{"compound": "triclinic V2OF5", "space_group": "P1", "method": "r²SCAN+U", "conduction-band density-of-states effective mass [mₑ]": 6.5, "NC (300 K) [per cm³]": 4.1e+20, "energy distance to the next-lowest conduction band with the same spin orientation [eV]": 0.02, "ΔE from CBM to opposite-spin CBM [eV]": 1.06, "mh [mₑ]": 14, "density of states effective mass of holes [mₑ]": 9.6}